orthorhombic CdCsP₃O₉ (Pnma), substitutional Li on the Cd site; r²SCAN with HSE06 band edges (remark: further charges may be stable); emission width at 300 K (electron capture at charge 0): 0.92 eV
Na6CdCl8 (Fm-3m), interstitial Cd; r²SCAN with HSE06 band edges (remark: further charges may be stable); emission width at 300 K (hole capture at charge +1): 0.66 eV
trigonal SnB₂O₃F₂ (P31m), substitutional In on the Sn site; r²SCAN+rVV10 with HSE06 band edges; emission width at 300 K (electron capture at charge 0): 0.75 eV
rhombohedral Au₃K₃Sb₂ (R-3m), Au vacancy; r²SCAN+rVV10 with HSE06 band edges; emission width at 300 K (hole capture at charge -1): 0.21 eV
orthorhombic ZnMg₂Se₂S (Cmc2₁), S vacancy; r²SCAN with HSE06 band edges; emission width at 300 K (hole capture at charge +1): 0.60 eV
beta-lithium phosphate, Li vacancy, on the 2a site, fractional coordinates 0, 0.16, 0; r²SCAN with HSE06 band edges (remark: further charges may be stable); emission width at 300 K (electron capture at charge 0): 0.87 eV
monoclinic Ca₂Sb₂S₅ (P2₁/c), Sb-on-Ca antisite, atomic position 4e: 0.11, 0.22, 0.31; r²SCAN+rVV10 with HSE06 band edges; emission width at 300 K (hole capture at charge 0): 0.40 eV
monoclinic ZnBa₂Si₂O₇ (C2/c), Si-on-Zn antisite; r²SCAN with HSE06 band edges (remark: further charges may be stable); emission width at 300 K (hole capture at charge 0): 0.87 eV
Aurivillius-phase strontium bismuth tantalate (Cmc2₁), substitutional W on the Ta site; HSE06 (remark: further charges may be stable); emission width at 300 K (hole capture at charge 0): 0.68 eV
NaCl-type calcium selenide, substitutional As on the Se site; r²SCAN+rVV10 with HSE06 band edges; emission width at 300 K (electron capture at charge 0): 0.37 eV
BaHgSe2 (Pmc21), Eu on Hg's site, site 2b at 0.5 0.14 0.51; r²SCAN+rVV10 with HSE06 band edges; emission width at 300 K (electron capture at charge +1): 0.23 eV
alpha-SrCN2 (Pnma), P on N's site, site 4c at 0.42 0.25 0.32; r²SCAN with HSE06 band edges (remark: further charges may be stable); emission width at 300 K (electron capture at charge +1): 0.57 eV
orthorhombic barium magnesium fluoride (Cmc2₁), substitutional S on the F site, on the 4a site, fractional coordinates 0, 0.08, 0.55; r²SCAN with HSE06 band edges (remark: further charges may be stable); emission width at 300 K (electron capture at charge 0): 0.67 eV
monoclinic rubidium tungstate (C2/m), Rb self-interstitial; r²SCAN with HSE06 band edges (remark: further charges may be stable); emission width at 300 K (hole capture at charge 0): 0.77 eV
BaLa2PtO5 (P4/mbm), Mg on La's site; r²SCAN with HSE06 band edges (remark: further charges may be stable); emission width at 300 K (electron capture at charge 0): 0.53 eV
BaLa2ZnO5 (I4/mcm), K on Ba's site; r²SCAN with HSE06 band edges; emission width at 300 K (electron capture at charge 0): 0.56 eV
tetragonal SnMg₂SiAs₄ (I-4), As vacancy; r²SCAN+rVV10 with HSE06 band edges; emission width at 300 K (hole capture at charge -1): 0.31 eV
BaMg3TiN4 (Cm), Mg vacancy, site 2a at 0.37 0 0.19; r²SCAN with HSE06 band edges (remark: further charges may be stable); emission width at 300 K (electron capture at charge -1): 0.47 eV
zircon-type hafnium silicate, substitutional Ta on the Si site; r²SCAN with HSE06 band edges (remark: further charges may be stable); emission width at 300 K (hole capture at charge 0): 0.76 eV
monoclinic Ga₇BN₈ (Cm), N vacancy, Wyckoff 4b, (x, y, z) = (0.08, 0.28, 0.53); DD-RSH-CAM (remark: further charges may be stable); emission width at 300 K (electron capture at charge +2): 0.61 eV
orthorhombic NbCsB₂O₆ (Pmn2₁), substitutional Ti on the Nb site; r²SCAN with HSE06 band edges; emission width at 300 K (electron capture at charge 0): 0.81 eV
MgO (Fm-3m), Cu on Mg's site; HSE06; emission width at 300 K (hole capture at charge -1): 0.79 eV
cubic diamond (carbon), N interstitial defect; r²SCAN with HSE06 band edges; emission width at 300 K (hole capture at charge -1): 0.24 eV
tetragonal AlPd₂Hf₂Sb (I-42d), Al vacancy; r²SCAN with HSE06 band edges; emission width at 300 K (electron capture at charge +1): 0.17 eV